First-principles data

formula; space group; case; method; remark; γ_surf [J m⁻²]
Nowotny–Juza LiCdAs; -; (111)-oriented surface; r2SCAN+rVV10; may be polar; 0.7
LiAlO2; P41212; (001)-oriented surface, 7.8 Å slab; PBEsol; -; 1.7